First-principles data

Q: What does DFT-r2SCAN give for Ca3Ag2AuIn3 [P-62m]?
A: The zz component of the In electric-field-gradient tensor in its principal axis system is -5.13 ×10²¹ V/m², the EFG asymmetry (In) is 0.41, the size of the In NMR quadrupolar coupling CQ is 95.7 MHz and the highest-frequency In NQR line is 15.7 MHz.

Q: What does r²SCAN+rVV10 give for Na3Mn4Te6 [C2/m]?
A: The zz component of the Mn electric-field-gradient tensor in its principal axis system is -1.67 ×10²¹ V/m², the EFG asymmetry (Mn) is 0.73, the size of the Mn NMR quadrupolar coupling CQ is 13.4 MHz and the highest-frequency Mn NQR line is 3.69 MHz.